compound & space group & case & method & result \\
\hline
AlSi8S & P-3m1 & temperature: 300 & r2SCAN+rVV10 & lattice thermal conductivity along c at 300 K by the Boltzmann equation in r2SCAN 4.13 W/(m K) \\
ordered Mg$_{0.5}$Zn$_{0.5}$S & Pna2$_1$ & temperature: 300 & r²SCAN & lattice thermal conductivity along c at 300 K by the Boltzmann equation in r2SCAN 13.45 W/(m K) \\
Cu$_2$CdSiS$_4$ & I$\bar{4}$2m & temperature: 300 & r²SCAN & lattice thermal conductivity along c at 300 K by the Boltzmann equation in r2SCAN 3.45 W/(m K) \\
BaSn$_7$S$_8$ & Cm & temperature: 300 & r2SCAN+rVV10 & lattice thermal conductivity along c at 300 K by the Boltzmann equation in r2SCAN 0.78 W/(m K) \\
ZnTeO4 & Cmmm & temperature: 300 & r²SCAN & lattice thermal conductivity along c at 300 K by the Boltzmann equation in r2SCAN 22.74 W/(m K) \\
kesterite Ag$_2$ZnSnTe$_4$ & - & temperature: 300 & r²SCAN & lattice thermal conductivity along c at 300 K by the Boltzmann equation in r2SCAN 1.78 W/(m K) \\
Al$_2$CO & I$\bar{4}$2d & temperature: 300 & r²SCAN & lattice thermal conductivity along c at 300 K by the Boltzmann equation in r2SCAN 46.08 W/(m K) \\
LiIn$_4$P$_3$TeS & Imm2 & temperature: 300 & r2SCAN+rVV10 & lattice thermal conductivity along c at 300 K by the Boltzmann equation in r2SCAN 3.61 W/(m K) \\
AlCl3 & Fddd & temperature: 300 & r²SCAN & lattice thermal conductivity along c at 300 K by the Boltzmann equation in r2SCAN 4.96 W/(m K); rise in the lattice thermal conductivity in r2SCAN at 300 K with one isotope of each element 1.3 % \\